Computed values

Calculations on Cs2NiSb2 (Pnma, No. 62) with DFT-HSE06 yield a theoretical band gap E_g of 1.5 eV.